Simulation summary

La2RhTe in R-3m, #166; r2SCAN meta-GGA; unit cell volume (hexagonal axes, Z = 3): 363.6 Å³
PdP2 in C2/c; r2SCAN meta-GGA; cell volume: 202.6 Å³; number of formula units Z: 4